Simulation summary

DFT (r2SCAN) gives AgC16Si15 (I-43m) a unit-cell volume of 679.0 Å³ and a number of formula units Z of 2. DFT (LDA) predicts that marcasite-type iron diselenide (Pnnm) has a unit-cell volume (6 atoms) of 94.26 Å³. SevenNet-0 (machine-learned potential) predicts that body-centered cubic rubidium (remark: doubtful: the result may have an error that comes from the set-up or the analysis) has a unit-cell volume of 207.3 Å³ and a number of atoms in the cell of 2. DFT (r2SCAN) predicts that AlCo2Ga (Fm-3m) has a unit-cell volume of 184.2 Å³ and a number of formula units Z of 4. DFT (r2SCAN) predicts that Be2CaP2 (P-3m1) has a unit-cell volume (Z = 1) of 80.10 Å³. r²SCAN+rVV10 gives MoO6Te (P2_1) a unit-cell volume (16 atoms) of 194.4 Å³. TM gives Cd3TiRh4 (P4/mmm) a unit-cell volume (8 atoms) of 125.6 Å³. vdW-DF2 gives Hg3In2S6 (P3m1) a unit-cell volume (11 atoms) of 313.9 Å³. DFT (PBE) predicts that InN6Y5 (C2/m) has a unit-cell volume (Z = 2) of 347.8 Å³ and a volume per atom of 14.49 Å³. PET-MAD-S 1.6 (machine-learned potential) gives Al4N5Y (Immm) a unit-cell volume of 193.4 Å³ and a number of formula units Z of 2. SevenNet-0 (machine-learned potential) predicts that Heusler GaNi2Ti has a unit-cell volume of 203.8 Å³ and a number of formula units Z of 4. rVV10 gives half-Heusler GaLiSi a unit-cell volume of 209.0 Å³ and a number of formula units Z of 4.